DFT results

* Li<sub>2</sub>YAsO<sub>4</sub> (No. 10): SCAN+rVV10 (remark: doubtful) conduction-band effective mass 0.58 m_e
* ordered Sn<sub>0.5</sub>Ge<sub>0.5</sub>Se<sub>0.5</sub>Te<sub>0.5</sub> (No. 160), +2% isotropic strain within the (10-10) plane: mBJ theoretical E<sub>g</sub> 0.46 eV
* ordered InP<sub>0.375</sub>Sb<sub>0.625</sub> (No. 8), ordered, space group Cm, 46% unlike pairs: PET-OMat-S (machine-learned potential) formation energy per atom -0.12 eV atom⁻¹
* beryllium polonide (No. 216): HSE06+D3 cell volume per atom 23.6 Å³/atom
* TaTe<sub>3</sub> (No. 11): r2SCAN+rVV10 product of resistivity and electron mean free path along the least favourable axis 505 ×10⁻¹⁶ Ω m²
* NbWMo<sub>3</sub>(100) surface (No. 107), d<sub>slab</sub> = 11.1 Å: PBEsol surface formation energy 3.71 J m⁻²
* CeCm4N5 (R-3m): r2SCAN Cm 5f PDOS per atom integrated over occupied states 7.1, mean energy of the occupied curium 5f states measured from E<sub>F</sub> -2.89 eV, nitrogen 2p occupation number per atom 4.0, occupied N 2p band center relative to the Fermi level -2.96 eV
* SrF<sub>2</sub>(110)/CaS(100) stack: r2SCAN+rVV10 with HSE06 band edges valence band offset ΔE<sub>v</sub> (positive if lower in CaS) -5.25 eV, conduction band offset ΔE<sub>c</sub> (positive if lower in CaS) 0.42 eV
* Y<sub>2</sub>Pd<sub>2</sub>In (No. 127), Va<sub>In</sub>[0] center, indium chemical potential at its upper limit: r2SCAN formation energy before geometry optimization 2.43 eV
* C<sub>12</sub>H<sub>7</sub>CuN<sub>6</sub>O<sub>2</sub> (No. 4): r2SCAN+rVV10 copper electric field gradient (V<sub>zz</sub>) 1.20 ×10²¹ V/m², Cu-site field-gradient asymmetry parameter 0.65, magnitude of the Cu quadrupole coupling constant 6.38 MHz, Cu NQR frequency ν<sub>NQR</sub> (highest line) 3.41 MHz
* Sc<sub>2</sub>CoNi<sub>3</sub> (No. 166): r2SCAN + SOC spin magnetization 0.18 T
* Tl<sub>3</sub>Pu<sub>2</sub>ZrS<sub>6</sub> (No. 12): r2SCAN+rVV10 shortest Zr–S distance 2.60 Å, shortest Pu–S distance 2.79 Å, shortest Tl–S distance 3.16 Å
* Ag<sub>2</sub>CdZrS<sub>4</sub> (No. 121), -1% isotropic strain within the (100) plane: HSE06 cell volume per atom 24.8 Å³/atom
* NbSn3Se6Te2 (P3m1): optPBE-vdW cell volume per atom 27.5 Å³/atom
* HfSiC<sub>2</sub> (No. 160): PBEsol optical absorption threshold at 10 per micron 1.641 eV, reflectance at 589 nm 36.88 %, n at 589 nm 3.825, imaginary refractive index (589 nm) 0.981, n at 193 nm 2.236, imaginary refractive index (193 nm) 2.160
* Cs<sub>2</sub>MnF<sub>5</sub> (No. 123), +1.5% (001) biaxial strain, out-of-plane dimension fixed: r2SCAN (remark: not the ground state) magnetic moment per atom 0.50 μ_B/atom